- Y2RhSn (P21/m): SevenNet-0 (machine-learned potential) (remark: doubtful: it relaxed to a cell whose proportions differ from the given one's by over 8%) unit-cell volume 202.3 Å³, number of formula units Z 2
- monoclinic Ba₃I₈K₂ (C2/m): r2SCAN+rVV10 unit-cell volume (26 atoms) 1397 Å³, volume per atom 53.72 Å³
- monoclinic NiPtSi₂ (Cc): DFT (PBE) unit-cell volume (Z = 8) 443.5 Å³
- rhombohedral Ca₃LiO₆Os (R3̄c): SCAN unit-cell volume (hexagonal axes) 790.7 Å³, number of atoms in the cell 66
- cubic SiTh₃ (Pm3̄m): DFT (PBE) unit-cell volume (Z = 1) 109.5 Å³
- cubic GaPt₆Sb (Fm3̄m): PET-OMat-S (machine-learned potential) unit-cell volume (Z = 4) 516.6 Å³
- trigonal CaCu₂Ga₂Sc (P3̄m1): HSE12 unit-cell volume 113.9 Å³, number of atoms in the cell 6
- tetragonal Al₈Si (I4/mmm): DFT (r2SCAN) unit-cell volume 281.1 Å³, number of atoms in the cell 18
- AsP2S6 (P-31m): PBEsol+D3(BJ) unit-cell volume 155.6 Å³, number of atoms in the cell 9, volume per atom 17.29 Å³
- La3YO6 (Ia-3): hybrid DFT (HSE06) unit-cell volume (80 atoms) 1391 Å³
- η-N₂Ti₃: DFT (PBEsol) unit-cell volume (hexagonal axes, 15 atoms) 164.0 Å³
- triclinic GeInO₇SiY (P1): hybrid DFT (HSE06) unit-cell volume 142.3 Å³, number of formula units Z 1, volume per atom 12.94 Å³
- tetragonal InScSe₄Tl₂ (I4̄2m): r2SCAN+rVV10 unit-cell volume 443.2 Å³, number of formula units Z 2
- bunsenite (NiO): DFT-LDA (remark: not the ground state; doubtful: the cell isn't fully relaxed) unit-cell volume (8 atoms) 66.08 Å³
- trigonal Fe₄GaMn (P3m1): DFT (r2SCAN) unit-cell volume 72.24 Å³, number of formula units Z 1, volume per atom 12.04 Å³
- ordered chalcopyrite P₂SnZn: vdW-DF-cx unit-cell volume (Z = 4) 370.1 Å³
- KGeBrF2 (P21/m): r2SCAN+rVV10 unit-cell volume (Z = 2) 232.1 Å³, volume per atom 23.21 Å³
- monoclinic Hg₃Se₂Te (Cc): Stillinger-Weber (force field) unit-cell volume 717.6 Å³, number of formula units Z 4, volume per atom 29.90 Å³
- cubic Co₇F₁₆Sr (Fm3̄m): hybrid DFT (HSE06) unit-cell volume 1062 Å³, number of atoms in the cell 96
- tetragonal As₄CdSi₂Zn (I4̄): DFT (PBEsol) unit-cell volume 359.3 Å³, number of formula units Z 2
- cubic SbU (Pm3̄m): rVV10 unit-cell volume 53.94 Å³, number of formula units Z 1, volume per atom 26.97 Å³
- hexagonal AsCuN₂Th₂ (P6₃/mmc): DFT (r2SCAN) unit-cell volume (Z = 2) 217.2 Å³
- Mn2Fe2N (P4/mmm): DFT (r2SCAN) unit-cell volume (Z = 1) 58.60 Å³, volume per atom 11.72 Å³
- filled skutterudite CaOs₄Sb₁₂: DFT (r2SCAN) unit-cell volume 822.8 Å³, number of formula units Z 2
- beta-quartz GeO2 (P6222): DFT (PBEsol) unit-cell volume (9 atoms) 150.5 Å³
- Ta5MoCo4 (P4/mmm): DFT (r2SCAN) unit-cell volume 145.6 Å³, number of formula units Z 1
- tetragonal O₄OsV (I4₁md): r2SCAN+U unit-cell volume 248.4 Å³, number of formula units Z 4
- tetragonal Ba₄N₄O₈Zr₅ (I4/mmm): r2SCAN+rVV10 unit-cell volume (42 atoms) 641.8 Å³
- LaZnAuAg (R3m): SevenNet-l3i5 (machine-learned potential) unit-cell volume (hexagonal axes, 12 atoms) 271.4 Å³, volume per atom 22.61 Å³
- monoclinic HgIrSe₄ (P2/m): DFT (PBEsol) unit-cell volume 131.5 Å³, number of atoms in the cell 6
- Mo2RuCu (Cmmm): DFT (PBEsol) unit-cell volume (8 atoms) 110.8 Å³
- cubic O₃SrTi (Pm3̄m): mBEEF unit-cell volume (5 atoms) 60.15 Å³